Computed values

* Pb2O(SO4) in C2/m: PBE volume of the conventional unit cell 532.5 Å³, number of formula units Z 4
* FeSbAs in P21/c: r2SCAN volume of the conventional unit cell (12 atoms) 220.9 Å³
* ordered In₀.₅Ga₀.₅Se₀.₁₂₅S₀.₁₂₅Te₀.₇₅ in Pm: PBEsol volume of the unit cell 403.7 Å³, number of atoms in the cell 16
* Zr3PdNiCuAl3 in P-6: r²SCAN+rVV10 unit-cell volume (9 atoms) 148.9 Å³
* clinopyroxene CaZnGe$_{2}$O$_{6}$ in C2/c: r2SCAN volume of the conventional unit cell (Z = 4) 477.6 Å³
* ε-Fe2N in P-31m: r2SCAN cell volume V (9 atoms) 90.81 Å³
* Ba$_{2}$SrTaO$_{6}$ in I4/m: r2SCAN cell volume V 327.0 Å³, number of atoms in the cell 20
* Mg$_{3}$NiFe$_{2}$Sc$_{2}$Mo$_{4}$O$_{16}$ in P2/m: r²SCAN+U unit-cell volume 324.2 Å³, number of atoms in the cell 28, volume per atom 11.58 Å³
* wurtzite-derived CdSnN$_{2}$: HSE06 cell volume 247.8 Å³, number of atoms in the cell 16, volume per atom 15.49 Å³
* As$_{2}$O$_{2}$Se in I4/mmm: vdW-DF-cx cell volume (Z = 2) 147.2 Å³, volume per atom 14.72 Å³
* Y$_{7}$Ni$_{2}$B$_{4}$C$_{7}$ in I4/mmm: r2SCAN unit cell volume 550.4 Å³, number of atoms in the cell 40
* Ti$_{3}$MoCo$_{8}$ in R3m: PET-OMat-S (machine-learned potential) cell volume V (hexagonal axes) 437.1 Å³, number of atoms in the cell 36